Simulation summary

romarchite (SnO), substitutional Br impurity at the O site (BrO), 1 out of 16 / OFR2 (remark: doubtful: it includes the strain energy of another functional's geometry) / substitution energy 3.8 eV
Ca₂MgPt₄Al₃ (space group P4̄m2), substitutional Li impurity at the Mg site (LiMg), 1 out of 4 / SevenNet-l3i5 (machine-learned potential) / substitution energy 0.1 eV
ZrSe₃ (space group P2₁/m), substitutional Mo impurity at the Zr site (MoZr), 1 out of 12 / rVV10 / substitution energy 3.4 eV
Y₂Ir₃Ga (space group P6₃/mmc), substitutional Zn impurity at the Ga site (ZnGa), 1 out of 6 / r2SCAN / substitution energy 0.8 eV